Li<sub>9</sub>Al<sub>4</sub>Sn<sub>5</sub> [#164], (10-10) slab, Li<sub>3</sub>AlSn<sub>2</sub>-terminated, with Li<sub>3</sub>Al<sub>2</sub>Sn beneath by DFT (r2SCAN) → surface energy σ 0.52 J/m^2
sodium antimonate (NaSbO<sub>3</sub>) [#15], (100) slab by DFT (r2SCAN) → surface energy σ 0.04 J/m^2